Calculated properties

AlGa3CO4 in Cc by DFT (LDA) (remark: doubtful: it includes the strain energy of another functional's geometry) -> energy of mixing from Al4CO4 and Ga4CO4 in the Cmc21 structure 5.346 meV/atom